## Cu3AuS2 (P1)
r2SCAN results
effective mass of electrons: 0.44 m₀